r²SCAN gives Y2Ru3Si5 (space group P4/mnc, No. 128) a shortest Ru–Si distance of 2.39 Å and a shortest Y–Si distance of 2.82 Å.
r²SCAN+rVV10 gives KIn2Sn2Br7 (space group Imm2, No. 44) a band center ε_5s − E_VBM of occupied Sn states of -5.80 eV, a number of electrons in occupied 5p states per Sn atom of 1.6, a number of electrons in occupied 4p states per Br atom of 5.4 and a band center ε_4p − E_VBM of occupied Br states of -2.97 eV.
r²SCAN gives HfZr2Ni2 (space group P4/mbm) an interband ε2 at 0.5 eV of 99, an interband ε2 at 0.75 eV of 64, an interband ε2 at 1 eV of 58, an interband ε2 at 1.25 eV of 43, an interband ε2 at 1.5 eV of 32 and an interband ε2 at 2 eV of 18.
LDA gives CoP (space group Pnma, No. 62) a K0 of 235 GPa.
r²SCAN shifted to the HSE06 gap + SOC gives TlAgThCl6 (space group P-31c, No. 163) a n(0) of 1.79, an ion-clamped dielectric constant of 3.21, a real refractive index (589 nm) of 1.83, a double refraction at long wavelengths of 0.002, a birefringence at 589 nm of 0.002 and a reciprocal dispersive power of 33.
r²SCAN+rVV10 predicts that the orthorhombic Cu2SnTe3 (101)/fcc Au (111) interface has a work of separation of 1.32 J m-2, a shortest nearest-neighbour distance across the interface of 2.58 Å and a junction contact potential of -0.702 eV.
r²SCAN predicts that Mn2CuSn2 (space group Pmma, No. 51) has a K0 of 76 GPa.
r²SCAN gives the ScSeS(001) surface (space group C2/m, No. 12) (thickness t = 15.1 Å) a surface ionisation energy of 5.37 eV.
r²SCAN predicts that diffusion of interstitial As in tetragonal SrTiO3 (q=+3) (remark: At the highest saddle the closed shell isn't the lowest electronic state) has a barrier to long-range migration in three dimensions of 1.81 eV.
mBEEF predicts that Ba2ZnIn (space group P4/mmm, No. 123) has a density of electronic states g(E) within roughly 0.2 eV on either side of the Fermi level of 0.748 states/eV per atom and a mean Fermi velocity ⟨vF⟩ of 3.818 10⁵ m/s.
r²SCAN+rVV10 gives LiBrO4·3H2O (space group P63mc, No. 186) a maximum phonon frequency of 3714 cm⁻¹, a frequency of the highest longitudinal optical (LO) mode at the Γ point of 3714 cm⁻¹, an average phonon frequency of 907 cm⁻¹, a Debye temp. (from avg. phonon frequency) of 1740 K, a largest gap in the vibrational density of states (VDOS) of 1919 cm⁻¹ and a phonon zero-point energy EZP of 168.7 meV per atom.
r²SCAN+rVV10 predicts that ScPS4 (space group P-1) (at 300 K) has a frequency ω at which the normalized cumulative κL reaches 50% of 43 cm⁻¹ and a frequency ω at which the normalized cumulative κL reaches 90% of 124 cm⁻¹.